{"formula": "Ru2Ir3 intermetallic", "sg": "P21/m, No. 11", "xc": "DFT-r2SCAN", "energy of formation [eV per atom]": -0.02}